{"formula": "potassium thallium oxide (KTlO)", "sg": "C2/m, no. 12", "xc": "HSE06+SOC", "intrinsic Seebeck coefficient at 900 K with DOS scattering [μV/K]": -999}
{"formula": "V-Ru-Ga compound V₂Ru₃Ga", "sg": "P4/mmm, no. 123", "xc": "DFT (r2SCAN)", "E_f [eV atom⁻¹]": -0.43}
{"formula": "Ag₂HgSiSeS₃", "sg": "Cm, no. 8", "case": "mobile electrons", "xc": "HSE06+SOC", "S (300 K, doping 1e+18 cm⁻³) [μV/K]": -289, "S (300 K, doping 1e+19 cm⁻³) [μV/K]": -118, "S (300 K, doping 1e+20 cm⁻³) [μV/K]": -33}
{"formula": "TlAl31N32", "sg": "P-43m", "xc": "hybrid DFT (HSE06)", "theoretical electronic band gap [eV]": 4.44}
{"formula": "zirconium gallium carbide (Zr₄GaC₃)", "sg": "P6₃/mmc, no. 194", "xc": "DFT (r2SCAN)", "DOS within ~0.4 eV of EF [states/eV per atom]": 0.212}
{"formula": "SrP(101̄0) with a cubic TaN(100) overlayer", "xc": "r²SCAN+rVV10", "shortest nearest-neighbor distance across the interface [Å]": 2.45, "interface dipole Δ [eV]": 0.80}
{"formula": "OsTe₂Cl₁₂", "sg": "P1̄, no. 2", "xc": "r²SCAN+rVV10", "E_f [eV atom⁻¹]": -0.76}
{"formula": "potassium cadmium gallium oxide (KCd₂GaO₄)", "sg": "I4̄2m, no. 121", "xc": "DFT (r2SCAN)", "K-site Vzz [×10²¹ V/m²]": 1.39, "(Vxx − Vyy)/Vzz at the K site": 0.00, "K quadrupolar coupling constant CQ (absolute value) [MHz]": 2.03, "highest nuclear quadrupole resonance frequency of potassium [MHz]": 1.02, "Cd-site Vzz [×10²¹ V/m²]": 15.7, "(Vxx − Vyy)/Vzz at the Cd site": 0.00}
{"formula": "NaPO₃", "sg": "P1̄, no. 2", "case": "Na self-interstitial (Naᵢ), in the growth that favours it most", "xc": "r²SCAN with HSE06 band edges", "remark": "further charges may be stable", "ΔEf(q = +1) with the Fermi energy at the VBM [eV]": -2.85}
{"formula": "Ca₂Au₂AsP", "sg": "P3m1, no. 156", "case": "+3.6% shear strain between [0001] and [11-20]", "xc": "DFT (r2SCAN)", "remark": "doubtful", "frequency of the lowest Γ-point optical mode (negative values denote imaginary frequencies) [cm⁻¹]": 42.62}
{"formula": "V₄GaC₂P", "sg": "P6̄m2, no. 187", "xc": "DFT (r2SCAN)", "ε″ (interband, 0.5 eV)": 49, "ε″ (interband, 0.75 eV)": 29, "ε″ (interband, 1 eV)": 37, "ε″ (interband, 1.25 eV)": 30, "ε″ (interband, 1.5 eV)": 32, "ε″ (interband, 2 eV)": 20}
{"formula": "Al0.6875Ga0.3125N/AlN on Al0.47Ga0.53N(10−10)", "xc": "HSE06+SOC", "Ec(second layer) - Ec(first layer) [eV]": 0.463, "theoretical band gap Eg of the first layer [eV]": 4.62, "theoretical band gap Eg of the second layer [eV]": 5.45}
{"formula": "Sr-Cu-Au-Sn compound SrCuAu₄Sn₂", "sg": "R3̄m, no. 166", "xc": "DFT (r2SCAN)", "R(450 nm) [%]": 54, "R(550 nm) [%]": 60, "R(633 nm) [%]": 70, "R(650 nm) [%]": 71}
{"formula": "KSc₃Ta₂W₂O₁₆", "sg": "P2/c, no. 13", "case": "(100) facet", "xc": "HSE06, as a correction to r²SCAN", "surface HSE06 ionisation potential (IP) [eV]": 4.34, "surface electron affinity χ calculated with HSE06 [eV]": -0.61}
{"formula": "RbGe₃As₃", "sg": "Pnma, no. 62", "case": "substitutional O on the As site (O_{As}), site 4c at 0.12 0.25 0.42, in the growth that favours it most", "xc": "r²SCAN+rVV10 with HSE06 band edges", "remark": "further charges may be stable", "ΔEf(q = +1) with the Fermi energy at the VBM [eV]": 1.10, "ΔEf(q = 0) with the Fermi energy at the VBM [eV]": 1.67, "ΔEf(q = -1) with the Fermi energy at the VBM [eV]": 2.23}
{"formula": "Sc₄SbTe₃", "sg": "I4/mmm, no. 139", "case": "(100) facet, top layer Sc₄SbTe₃, then Sc₄SbTe₃", "xc": "r²SCAN+rVV10", "perpendicular relaxation of the outermost scandium atoms away from the slab's central plane [Å]": -0.18, "perpendicular relaxation of the outermost tellurium atoms away from the slab's central plane [Å]": 0.19, "perpendicular relaxation of the outermost antimony atoms away from the slab's central plane [Å]": 0.19}
{"formula": "Cs₂PdBr₃F", "sg": "Amm2, no. 38", "xc": "r²SCAN+rVV10 shifted to the HSE06 gap", "photon energy at which the direct absorption coefficient reaches 1 μm⁻¹ [eV]": 3.46, "theoretical E_onset − Eg [eV]": 0.65, "photon energy at which the direct absorption coefficient reaches 10 μm⁻¹ [eV]": 3.97, "α_dir(589 nm) [per μm]": 0.00, "ideal solar conversion efficiency of a 0.5 micron thick PV cell without phonon-assisted absorption [%]": 1.6}
{"formula": "Hf-Zn compound HfZn₅", "sg": "Cmmm, no. 65", "xc": "DFT (r2SCAN)", "K0 [GPa]": 106}
{"formula": "InPO₄(011) with a ZrMo₂(100) overlayer", "xc": "r²SCAN+rVV10", "shortest nearest-neighbor distance across the interface [Å]": 2.05, "interface dipole Δ [eV]": -1.86}
{"formula": "CuBSSe", "sg": "I212121", "xc": "DFT-PBEsol", "E_f [eV atom⁻¹]": -0.27}
{"formula": "Ca-Pt-In compound Ca₂PtIn₈", "sg": "P4/mmm, no. 123", "xc": "DFT (r2SCAN)", "volume-normalised absorption cross-section of a small spherical particle in water over 400–700 nm [μm²/μm³]": 13, "volume-normalised absorption cross-section of a small spherical particle in water over 700–1350 nm [μm²/μm³]": 2.8}
{"formula": "barium zirconium phosphide (BaZrP₂)", "sg": "Pmmn, no. 59", "xc": "DFT (r2SCAN)", "shear modulus [GPa]": 26, "tensile modulus [GPa]": 67}
{"formula": "gold ruthenium oxide (Au₂RuO₅)", "sg": "Pmmm, no. 47", "xc": "DFT (r2SCAN)", "magnetic moment per atom [μ_B/atom]": 0.00}
{"formula": "Mg₂SeTe", "sg": "P3m1, no. 156", "case": "-1% biaxial strain in the (0001) plane", "xc": "DFT-PBEsol", "volume per atom [Å3/atom]": 29.3}
{"formula": "Nb-Ni-Ru-Sn compound Nb₂NiRuSn₂", "sg": "I4̄2d, no. 122", "xc": "HSE06+SOC", "intrinsic Seebeck coefficient at 900 K with DOS scattering [μV/K]": -126}
{"formula": "t-HfO₂(100) with a Cu₂GeS₃(010) overlayer", "xc": "r²SCAN+rVV10", "W_sep [J m-2]": 1.25, "shortest nearest-neighbor distance across the interface [Å]": 1.84, "interface dipole Δ [eV]": 2.65}
{"formula": "Mg-Rh-Al compound MgRh₂Al", "sg": "P4/mmm, no. 123", "xc": "DFT-PBEsol", "elastic Debye temperature θD [K]": 490.4}
{"formula": "K-Ba-Bi compound KBaBi", "sg": "P6₃/mmc, no. 194", "xc": "hybrid DFT (HSE06)", "theoretical electronic band gap [eV]": 0.36}
{"formula": "Sr4IrZn", "sg": "C2/c", "xc": "DFT (r2SCAN)", "E_f [eV atom⁻¹]": -0.16}
{"formula": "MgSi₂B₁₂", "sg": "Pnma, no. 62", "case": "substitutional N on the Si site (N_{Si}), site 4c at 0.08 0.25 0.87", "xc": "r²SCAN with HSE06 band edges", "(1+/0) defect level above the top of the valence band [eV]": 1.39, "donor ionization energy (1+/0) [eV]": 1.25, "acceptor ionization energy (0/1−) [eV]": 1.90, "(0/1−) defect level below the bottom of the conduction band [eV]": 0.74}
{"formula": "AgCuCdSiTe₄", "sg": "I4̄, no. 82", "case": "+1.6% biaxial strain in the (001) plane, other dimensions held", "xc": "HSEsol", "theoretical electronic band gap [eV]": 0.96}
{"formula": "BiSb₃Te₆", "sg": "R3m, no. 160", "xc": "r²SCAN+rVV10", "me* (DOS) [m0]": 0.29, "CB effective density of states at room temperature [per cm³]": 3.8e+18, "energy separation to the next conduction band [eV]": 0.09, "effective hole mass [m0]": 0.16, "hole DOS effective mass [m0]": 0.16, "effective density of states in the valence band at room temperature [per cm³]": 1.5e+18}